Calculated properties

HSE run on BiSbSc2Ti2 [I4mm] finished: lowest ω_opt(Γ) (< 0 if imaginary) = 81.98 cm-1